When ScHf2ZrP4 (P2/m) is calculated with r²SCAN, the plasma frequency is 5.45 eV, the rms Fermi velocity is 7.43 ×10⁵ m/s, the resistivity times mean free path is 13.0 ×10⁻¹⁶ Ω m², the lowest plasma frequency is 5.29 eV, the highest plasma frequency is 5.56 eV and the resistivity times mean free path along best axis is 12.6 ×10⁻¹⁶ Ω m².
When Ti₂VPdN (No. 123) is calculated with r²SCAN, the plasma frequency is 2.61 eV, the rms Fermi velocity is 3.18 ×10⁵ m/s, the resistivity times mean free path is 27.1 ×10⁻¹⁶ Ω m², the lowest plasma frequency is 1.64 eV, the highest plasma frequency is 2.98 eV and the resistivity times mean free path along best axis is 22.1 ×10⁻¹⁶ Ω m².
When Ca₂CuGa (No. 11) is calculated with r²SCAN, the plasma frequency is 3.75 eV, the rms Fermi velocity is 5.27 ×10⁵ m/s, the resistivity times mean free path is 20.1 ×10⁻¹⁶ Ω m², the lowest plasma frequency is 1.98 eV, the highest plasma frequency is 5.74 eV and the resistivity times mean free path along best axis is 9.34 ×10⁻¹⁶ Ω m².
When Pt₂Bi₅ (No. 15) is calculated with r²SCAN+rVV10, the plasma frequency is 3.56 eV, the rms Fermi velocity is 5.38 ×10⁵ m/s, the resistivity times mean free path is 22.5 ×10⁻¹⁶ Ω m², the lowest plasma frequency is 3.39 eV, the highest plasma frequency is 3.88 eV and the resistivity times mean free path along best axis is 19.7 ×10⁻¹⁶ Ω m².
We ran r²SCAN on Cu₁₄AgGa (No. 38) and found that its plasma frequency is 6.90 eV, its rms Fermi velocity is 8.73 ×10⁵ m/s, its resistivity times mean free path is 9.48 ×10⁻¹⁶ Ω m², its lowest plasma frequency is 6.86 eV, its highest plasma frequency is 6.94 eV and its resistivity times mean free path along best axis is 9.41 ×10⁻¹⁶ Ω m².
When ThCoSi₃ (No. 107) is calculated with r²SCAN, the plasma frequency is 3.70 eV, the rms Fermi velocity is 5.29 ×10⁵ m/s, the resistivity times mean free path is 20.8 ×10⁻¹⁶ Ω m², the lowest plasma frequency is 2.56 eV, the highest plasma frequency is 4.15 eV and the resistivity times mean free path along best axis is 17.6 ×10⁻¹⁶ Ω m².
When Ti₆CoZn₅ (No. 71) is calculated with r²SCAN, the plasma frequency is 1.60 eV, the rms Fermi velocity is 1.93 ×10⁵ m/s, the resistivity times mean free path is 40.1 ×10⁻¹⁶ Ω m², the lowest plasma frequency is 1.40 eV, the highest plasma frequency is 1.88 eV and the resistivity times mean free path along best axis is 30.8 ×10⁻¹⁶ Ω m².
We ran r²SCAN on Sr₂PdIn₈ (No. 123) and found that its plasma frequency is 4.96 eV, its rms Fermi velocity is 7.66 ×10⁵ m/s, its resistivity times mean free path is 16.7 ×10⁻¹⁶ Ω m², its lowest plasma frequency is 4.07 eV, its highest plasma frequency is 5.34 eV and its resistivity times mean free path along best axis is 15.0 ×10⁻¹⁶ Ω m².
We ran r²SCAN on Sr₃HgIn (No. 63) and found that its plasma frequency is 2.67 eV, its rms Fermi velocity is 3.98 ×10⁵ m/s, its resistivity times mean free path is 30.1 ×10⁻¹⁶ Ω m², its lowest plasma frequency is 2.52 eV, its highest plasma frequency is 2.86 eV and its resistivity times mean free path along best axis is 28.5 ×10⁻¹⁶ Ω m².
When Sr₂PdAu₃Al₄ (No. 115) is calculated with r²SCAN, the plasma frequency is 4.72 eV, the rms Fermi velocity is 6.34 ×10⁵ m/s, the resistivity times mean free path is 14.6 ×10⁻¹⁶ Ω m², the lowest plasma frequency is 3.57 eV, the highest plasma frequency is 5.20 eV and the resistivity times mean free path along best axis is 11.9 ×10⁻¹⁶ Ω m².
We ran r²SCAN on Ca₃MgAu₃ (No. 63) and found that its plasma frequency is 3.94 eV, its rms Fermi velocity is 5.18 ×10⁵ m/s, its resistivity times mean free path is 18.6 ×10⁻¹⁶ Ω m², its lowest plasma frequency is 2.95 eV, its highest plasma frequency is 4.71 eV and its resistivity times mean free path along best axis is 14.8 ×10⁻¹⁶ Ω m².
When Y₅AlSn₂ (No. 140) is calculated with r²SCAN, the plasma frequency is 1.81 eV, the rms Fermi velocity is 2.44 ×10⁵ m/s, the resistivity times mean free path is 40.9 ×10⁻¹⁶ Ω m², the lowest plasma frequency is 1.65 eV, the highest plasma frequency is 1.88 eV and the resistivity times mean free path along best axis is 39.6 ×10⁻¹⁶ Ω m².